First-principles data

LaIn3 [Pm-3m]
functional: phonons alone in r2SCAN, at 300 K
mean free path of conduction electrons at 300 K with the r2SCAN meta-GGA: 7.8 nm